First-principles data

r2SCAN+rVV10 run on monoclinic C8H12N2O4S2Zn (P21, No. 4) finished: distance between the nearest nitrogen and hydrogen atoms = 1.02 Å, distance between the nearest hydrogen and carbon atoms = 1.09 Å, distance between the nearest carbon and oxygen atoms = 1.24 Å, distance between the nearest carbon and sulfur atoms = 1.80 Å, distance between the nearest zinc and oxygen atoms = 2.00 Å
r2SCAN with HSE06 band edges run on wurtzite BeO (P63mc), Cu on Be's site finished: (+2/+1) thermodynamic transition level above the valence band edge = 0.30 eV, (+2/+1) thermodynamic transition level below the conduction band edge = 9.27 eV, (+1/0) thermodynamic transition level above the valence band edge = 1.72 eV, (+1/0) thermodynamic transition level below the conduction band edge = 7.86 eV, (0/−1) thermodynamic transition level above the valence band edge = 4.15 eV, (0/−1) thermodynamic transition level below the conduction band edge = 5.42 eV
r2SCAN run on V3Ir2Pt (P4/mmm) finished: cell volume per atom = 13.8 Å³/atom
r2SCAN run on tetragonal Al4PtPd3La2 (P-4m2, No. 115) finished: hyperbolic bandwidth = 0.00 eV, interband ε2 averaged over 800–2500 nm = 38